At the GGA-PBEsol level, cubic SnTe shows a unit-cell volume (8 atoms) of 248.8 Å³ and a volume per atom of 31.11 Å³.
At the r2SCAN meta-GGA level, YFe₂B₂ in I4/mmm shows a unit-cell volume of 119.2 Å³ and a number of formula units Z of 2.
According to r2SCAN+rVV10, NaBa₂YTe₄ in P2/m has a unit-cell volume of 292.5 Å³ and a number of formula units Z of 1.
According to r2SCAN+U, Sr₂FeO₃Cl in I4mm has a unit-cell volume of 240.4 Å³, a number of atoms in the cell of 14 and a volume per atom of 17.17 Å³.
At the r2SCAN meta-GGA level, Cu₅Sn₂ in Cmcm shows a unit-cell volume (28 atoms) of 422.0 Å³.
According to r2SCAN meta-GGA, Mn2Pd3 in I4/mmm has a unit-cell volume of 147.6 Å³, a number of formula units Z of 2 and a volume per atom of 14.76 Å³.
According to r2SCAN meta-GGA, zircon-type ScAsO₄ has a unit-cell volume of 279.4 Å³ and a number of formula units Z of 4.
According to HSE06 hybrid DFT, MnOs₂Al₃ in Cmmm has a unit-cell volume of 164.9 Å³ and a number of formula units Z of 2.